Sc2Os12P7 (P-6) was studied in r²SCAN, where its net moment equals 0.00 μB/formula unit.
CoAl2O4 (Fd-3m) was studied in GGA-PBE, where its total magnetic moment equals 0.00 μB/formula unit.
Within AM05, PbTaSe2 (No. 187) is found to have a total spin moment of 0.00 μB/formula unit.
Within SCAN, Bi2FeAlO6 (C2/m) (remark: doubtful; other calculations of this phase find no net moment) is found to have a magnetic moment of 2.48 μB/formula unit.
Within GGA-PBE, Sc9W4Co (No. 194) is found to have a magnetic moment per formula unit of 0.00 μB.
LiSr2Ge3 (No. 69) was studied in r²SCAN, where its magnetic moment per formula unit equals 0.00 μB.
Within GGA-PBE, LuCo4Sn2 (P42/mnm) (remark: another spin order may be lower) is found to have a total magnetic moment of 5.35 μB/formula unit.
LuMoO4Cl (No. 2) was studied in r²SCAN, where its total spin moment equals 0.00 μB per formula unit.
MgHgSi2P4 (No. 82) was studied in r²SCAN, where its total magnetic moment per formula unit equals 0.00 μB.
Within GGA-PBEsol, LiMg6B2 (No. 156) is found to have a magnetic moment of 0.00 μB per formula unit.
Ta5OsSi2 (I4/mcm) was studied in GGA-PBE, where its net moment per formula unit equals 0.00 μB.
Within r2SCAN+U, Li6NiCo(CO3)2(PO4)2 (Pm) is found to have a magnetic moment per formula unit of 0.00 μB.
Within r²SCAN, Sr5PbNb36O96 (C2) is found to have a net magnetic moment per formula unit of 0.00 μB.
Within r²SCAN, Gd2Ti2O7 pyrochlore is found to have a net magnetic moment per formula unit of 0.00 μB.
Within r2SCAN+rVV10, CuIn3Se5 (P1) is found to have a magnetic moment per formula unit of 0.00 μB.
Ba2Fe3PdAs4 (P42/mcm) was studied in r²SCAN, where its net magnetic moment equals 2.26 μB/formula unit.
Within r²SCAN, K2RuSb2 (No. 72) is found to have a total magnetic moment per formula unit of 0.00 μB.
Fe3CoPt4 (C2/m) was studied in r²SCAN (remark: another spin order may be lower), where its total spin moment equals 12.89 μB per formula unit.
Ra11VO13 (No. 123) was studied in r2SCAN+U (remark: the magnetic order is undecided), where its total magnetic moment equals 1.0 μB per formula unit.
TaFe6Zn (No. 123) was studied in LAK (remark: another spin order may be lower), where its net magnetic moment equals 12.86 μB per formula unit.
Within r²SCAN, RbTiIO6 (No. 149) is found to have a net moment of 0.00 μB per formula unit.
CoCu (Pm-3m) was studied in DFT-LDA (remark: another spin order may be lower), where its total spin moment per formula unit equals 1.51 μB.
AlOCl (No. 59) was studied in r2SCAN+rVV10, where its magnetic moment equals 0.00 μB per formula unit.
GdCu2In (Fm-3m) was studied in PBEsol+SOC (remark: other calculations of this phase find no net moment), where its total spin moment equals 7.00 μB/formula unit.